Simulation summary

According to PET-MAD-S 1.6 (machine-learned potential), Ti$_{3}$TaMg$_{2}$C$_{2}$ (titanium tantalum magnesium carbide) (space group #156) (remark: without LO-TO splitting) has a top zone-centre optical mode of 664 cm-1.

According to r²SCAN, In5N2P2As (space group R3m) (+0.8% biaxial strain in the (0001) plane) (remark: without LO-TO splitting) has a top zone-centre optical mode of 524 cm-1.

According to GGA-PBEsol, Ca$_{2}$Co$_{4}$B$_{4}$ON (space group #65) (ε_[100] = -1.2%, uniaxial) (remark: without LO-TO splitting) has a top zone-centre optical mode of 1199 cm-1.

According to r²SCAN, barium copper niobate (Ba$_{3}$CuNb$_{2}$O$_{9}$) (space group #12) (remark: without LO-TO splitting) has a top zone-centre optical mode of 787 cm-1.